Computed values

## α-Al2O3 (R-3c), vacancy of Al next to interstitial H
r²SCAN results
remark: the host may rearrange around v_Al–H_i(-4); v_Al–H_i(-4) may not be converged; v_Al can rearrange into a lower defect
binding energy (> 0 is attractive) for (V_Al-Hᵢ)⁴⁻ from V_Al³⁻ + Hᵢ⁻: -0.74 eV